Computed values

crystal; symmetry; theory; atomic volume [Å3/atom]
Co₂NiAl₅; R3̄m, no. 166; MACE-MPA-0 (machine-learned potential); 13.9